Simulation summary

According to HSE06 + SOC, conduction electrons in ε-bismuth oxide [Pccn, no. 56] has a Seebeck coefficient at 300 K and a carrier concentration of 1e+18 cm⁻³ of -445 μV K⁻¹, a Seebeck coefficient at 300 K and a carrier concentration of 1e+19 cm⁻³ of -252 μV K⁻¹ and a Seebeck coefficient at 300 K and a carrier concentration of 1e+20 cm⁻³ of -93 μV K⁻¹.